Task: estimate the r²SCAN result for Sc₂AsTe in R3̄m.
Answer: unscreened plasma energy of free electrons 3.74 eV, least unscreened plasma energy over polarisations 2.59 eV, lowest plasmon 1.13 eV, width of clear window above plasmon 0.00 eV, sunlight absorbed by an opaque piece 61 % and daylight through a 10 nm film 46 %

Task: estimate the r²SCAN result for TiFeRhGa in F4̄3m.
Answer: electrons per atom (filled shells, Ti 3d) 2.8, band centre from the Fermi level (filled shells, Ti 3d) -2.81 eV, electrons per atom (filled shells, Fe 3d) 7.0, band centre from the Fermi level (filled shells, Fe 3d) -1.87 eV, electrons per atom (filled shells, Rh 4d) 8.3 and band centre from the Fermi level (filled shells, Rh 4d) -3.77 eV

Q: What does r²SCAN give for Ca₂Mg₃Au₂ in C2/m?
A: The plasma frequency is 4.59 eV, the rms Fermi velocity is 6.68 ×10⁵ m/s, the resistivity times mean free path is 17.0 ×10⁻¹⁶ Ω m², the lowest plasma frequency is 3.60 eV, the highest plasma frequency is 5.55 eV and the resistivity times mean free path along best axis is 12.6 ×10⁻¹⁶ Ω m².

Q: What does PBEsol give for Ag₂CuNi in Cmm2 (2 + 2 superlattice)?
A: The density of states within about 0.4 eV of the Fermi level is 0.663 states/eV per atom.

Q: What does r²SCAN give for Ca₃Zn₂P₄ in C2/m?
A: The permittivity at 633 nm (ε1) is 13 and the permittivity at 633 nm (ε2) is 2.0.

Q: What does PET-MAD-S 1.6+D3(BJ) (machine-learned potential) give for chalcopyrite MgSiN2 in I-42d (at 20 GPa)?
A: The volume is 9.5 Å³ per atom.

Task: estimate the r2SCAN+D4 result for Ba₂CN₂Br₂ in C2/m.
Answer: static permittivity 7.7

Task: estimate the HSE06 result for CdInVF₆ in C2.
Answer: sizes of the largest moments within atomic spheres (V) 1.55 μB

Task: estimate the r2SCAN + SOC result for holes in AgAsSeO6 in P312 (remark: The undoped crystal's own electrons and holes change the coefficient by 10 μV/K or more up to 10¹⁸ per cm³ at 600 K and up to 10¹⁹ at 900 K, and the second set's often at heavier doping and lower temperature too. Those values, of which some even have their sign reversed, hang on the gap, and on giving electrons and holes the same relaxation time. r2SCAN usually makes a gap too narrow. HSE06 gives these bands a gap of 1.97 eV).
Answer: highest power factor over relaxation time (300 K) 45 ×10¹⁰ W/(m K² s), highest power factor over relaxation time (600 K) 72 ×10¹⁰ W/(m K² s) and highest power factor over relaxation time (900 K) 80 ×10¹⁰ W/(m K² s)

Task: estimate the PET-MAD-S 1.6 (machine-learned potential) result for Zr₄SeS in P6̄m2 (remark: without LO-TO splitting).
Answer: top optical phonon 297 cm⁻¹

Q: What does r²SCAN give for V₃GaN in Cmcm (remark: metallic, and in good metals electrons carry most of the heat)?
A: The bulk over shear modulus is 1.65, the longitudinal sound speed is 6.54 km/s, the transverse sound speed is 3.79 km/s, the mean sound speed is 4.21 km/s, the Debye temperature is 549 K and the minimum lattice thermal conductivity is 1.5 W/(m K).

Task: estimate the r²SCAN result for Y2NiGe3 in P6/mmm.
Answer: volume 19.6 Å³ per atom

Task: estimate the r2SCAN + SOC result for SrSc₂S₄ in Pnma.
Answer: undoped conductivity over relaxation time (a, 900 K) 0.00013 ×10¹⁸ per Ω m s, undoped conductivity over relaxation time (b, 900 K) 0.00020 ×10¹⁸ per Ω m s and undoped conductivity over relaxation time (c, 900 K) 9.3e-05 ×10¹⁸ per Ω m s

Task: estimate the r²SCAN result for Sr₂Pd₆GaP in R3̄m.
Answer: colour CIELAB (L*) 75, colour CIELAB (a*) 2, colour CIELAB (b*) 0.00 and colour CIELAB (C*) 2

Task: estimate the r2SCAN+rVV10 result for C₄H₈F₂O₆Pb₂S₂ in C2/c.
Answer: field gradient Vzz (F) -1.20 ×10²¹ V/m² and field gradient's asymmetry (F) 0.84

Q: What does r²SCAN give for Ca3ZnAl3Ge2 in P-62m?
A: The electrons per atom (filled shells, Ge 4p) is 3.6 and the band centre from the Fermi level (filled shells, Ge 4p) is -2.51 eV.

Q: What does HSE06 give for InGa₃P₃As in R3m (-1% biaxial strain in the (0001) plane) (remark: without LO-TO splitting)?
A: The top optical phonon is 377 cm⁻¹.

Q: What does r²SCAN give for Ba₂Pt₆GeAs in R3̄m?
A: The colour CIELAB (L*) is 75, the colour CIELAB (a*) is 1, the colour CIELAB (b*) is 0.00 and the colour CIELAB (C*) is 1.

Task: estimate the LDA result for LaNi₂Al₃ in P6/mmm.
Answer: energy of formation -0.59 eV per atom

Task: estimate the HSE06 result for fluorine-site oxygen next to a fluorine self-interstitial in α-calcium fluoride.
Answer: binding energy (positive if they attract) (Fermi level at mid-gap) -0.34 eV and binding energy (positive if they attract) (between neutral defects) 2.10 eV

Q: What does r2SCAN+rVV10 with HSE06 band edges give for Ge(111)/Sm₂O₂S(0001) (remark: 4f levels left out)?
A: The valence offset (film less substrate) is 1.39 eV and the conduction offset (film less substrate) is -1.87 eV.

Task: estimate the HSE06 result for V₆B₃C in Amm2.
Answer: lowest optical phonon at the zone centre (negative if imaginary) 246.6 cm⁻¹

Task: estimate the r2SCAN+rVV10 shifted to the HSE06 gap result for C₁₅H₁₄N₄O₄ in P1̄.
Answer: refractive index at 589 nm (at 46° from b) 1.68, refractive index at 589 nm (at 44° from a) 2.00 and refractive index at 589 nm (at 44° from b) 2.50

Q: What does r²SCAN give for Y₄Ir₇Ga₆ in Im3̄m?
A: The absorption of a small sphere in water (400 to 700 nm) is 11 μm²/μm³ and the absorption of a small sphere in water (700 to 1350 nm) is 7.1 μm²/μm³.

Task: estimate the r²SCAN result for Pb4Se2STe in Pm (remark: doubtful: it relaxed to a cell whose proportions differ from the given one's by over 8%).
Answer: mean electronic relative permittivity 9.800 and long-wavelength refractive index (mean over directions) 3.131

Task: estimate the r2SCAN+rVV10 result for C₇H₄Ag₃O₅P in P2₁/c.
Answer: electron mass (at 4° from a) 0.90 m_e, electron mass (along b) 1.3 m_e and electron mass (at 4° from the normal to the ab plane) 1.5 m_e

Q: What does r²SCAN give for Zr₄In in Imma?
A: The states at the Fermi level is 1.19 per eV per atom.

Q: What does r2SCAN+rVV10 give for Cs₂AgBaCl₅ in Cmc2₁?
A: The energy above hull is 53 meV/atom, the cohesive energy is 3.65 eV/atom and the density is 3.78 g/cm³.

Task: estimate the r2SCAN+rVV10 result for TaBS in R3̄m.
Answer: states at Fermi level with spin-orbit coupling 0.15 per eV per atom and cohesive energy with spin-orbit coupling 6.78 eV/atom

Task: estimate the r²SCAN result for ScAu₂Al in Fm3̄m.
Answer: density of states within about 0.2 eV of the Fermi level 0.426 states/eV per atom and mean Fermi velocity 7.380 10⁵ m/s

Task: estimate the a learned potential result for amorphous Al₀.₄₂La₀.₄Si₀.₁₈O₁.₅₉.
Answer: density 4.395 g/cm³, number density 70.402 atoms/nm³ and mean coordination of the cations 5.331

Task: estimate the r2SCAN+rVV10 result for CrBr₃(0001) on SrIn₂P₂(0001).
Answer: work of separation 0.71 J/m² and shortest distance across 2.69 Å